{"formula": "ScSbS3", "sg": "Pnma", "xc": "r2SCAN+rVV10", "volume of the unit cell [Å³]": 536.4, "number of formula units Z": 4, "volume per atom [Å³]": 26.82}
{"formula": "Pd", "sg": "Fm-3m", "xc": "MS2", "unit cell volume (4 atoms) [Å³]": 58.45}
{"formula": "ZnBe3ReN5", "sg": "Cc", "xc": "r2SCAN+rVV10", "cell volume V [Å³]": 369.6, "number of formula units Z": 4, "volume per atom [Å³]": 9.240}
{"formula": "Al3O4F", "sg": "P-1", "xc": "r2SCAN+rVV10", "unit-cell volume (Z = 6) [Å³]": 426.7}